When InCrSe2 [R3m] is calculated with r2SCAN, the nearest neighbours (Cr–Se) is 2.56 Å and the nearest neighbours (In–Se) is 3.19 Å. We ran r2SCAN+rVV10 and r2SCAN on wurtzite gallium(III) antimonide [P6₃mc] and found that its largest shear thickness coupling k2 is 0.3 %, its largest clamped film e31f is 0.15 C/m² and its largest harvesting figure is 0.16 GPa.